Simulation summary

* CoNiP4O12 in C2/c, evaluated at temperature T = 600 K: r²SCAN+U cutoff frequency for 50% of the phonon heat transport 75 1/cm, cutoff frequency for 90% of the phonon heat transport 505 1/cm
* Ni8Pt in I4/mmm, (301) surface: DFT-r2SCAN work function φ 4.91 eV
* Pt2Mo in Immm: DFT-r2SCAN heat of formation -0.39 eV/atom
* TcSrBr6 in C2/m: r²SCAN+rVV10 shifted to the HSE06 gap calculated onset–gap separation (E_onset − E_gap) 0.16 eV, photon energy at which the direct absorption coefficient reaches 10 μm⁻¹ 2.79 eV, linear absorption coefficient (direct transitions, 589 nm) 0.00 per μm, limiting efficiency of a 0.5-micrometre-thick solar cell based on the direct absorption spectrum 9.2 %
* Al3ZnSr in I-4m2: DFT-r2SCAN reflectance (λ = 450 nm) 61 %, reflectance (λ = 550 nm) 57 %, reflectance (λ = 633 nm) 57 %, reflectance (λ = 650 nm) 57 %
* Mg8CaSr3 in R3m: DFT-r2SCAN atomic volume 30.7 Å^3/atom
* MgGaZn2 in P-1: DFT-r2SCAN (remark: doubtful: the k-mesh, or the interpolation on it, may be too coarse) lattice parameter along the a axis 2.963 Å, unit-cell parameter b 4.795 Å, c-axis lattice parameter 4.869 Å
* RhZrGe2 in Pbam: DFT-r2SCAN number of 4d electrons per zirconium atom in filled states 3.1, Zr 4d-band center vs. E_F (occupied states) -2.56 eV, number of 4d electrons per rhodium atom in filled states 8.3, Rh 4d-band center vs. E_F (occupied states) -3.27 eV, number of 4s electrons per germanium atom in filled states 1.4, Ge 4s-band center vs. E_F (occupied states) -9.28 eV
* BaLa4Te5 in C2/m: r²SCAN+rVV10 density of states at the Fermi energy 0.60 per eV per atom
* Ca2SnBi5 in Imm2: r²SCAN+rVV10 heat of formation -0.40 eV/atom
* AlRhZr in Pnma: DFT-r2SCAN elastic stiffness C11 205 GPa, elastic stiffness C12 123 GPa, elastic stiffness C13 112 GPa, elastic stiffness C22 220 GPa, elastic stiffness C23 119 GPa, elastic stiffness C33 255 GPa
* AlZn3Pt2Li2 in P-4m2: DFT-r2SCAN density of states at the Fermi energy 0.28 per eV per atom
* TlLu3 in P63/mmc: DFT-r2SCAN average energy of a set of vacancies 1.36 eV
* SnNb3 in P42/n: DFT-r2SCAN bulk modulus B_0 159 GPa [measured: SnNb3 (A15, Pm-3n): bulk modulus = 165 GPa (35 K, adiabatic)]
* olivine-type SnMg2S4, Sb-for-Sn substitution (SbSn), optimal growth conditions for forming the defect: r²SCAN with HSE06 band edges E_form (E_F at midgap) 0.67 eV
* CaBaLi2Sb2 in P-3m1: DFT-PBEsol calculated E_g (direct) 0.656 eV